Calculated properties

According to r2SCAN+rVV10, CaMgP2Se6 [R3] has a B/G ratio of 1.60, a longitudinal acoustic velocity of 3.42 km/s, a sound velocity v_T (shear mode) of 2.00 km/s, a Debye-averaged speed of sound of 2.22 km/s, a Debye temperature of 225 K and a minimal lattice thermal conductivity (k_min) of 0.48 W/mK.
At the r2SCAN+rVV10 level, Tl3Bi3UTe8 [R-3m] shows a mean Bader basin volume V_Bader of Tl of 31.6 Å^3, a mean Bader basin volume V_Bader of Bi of 26.8 Å^3, a mean Bader basin volume V_Bader of U of 23.3 Å^3 and a mean Bader basin volume V_Bader of Te of 43.0 Å^3.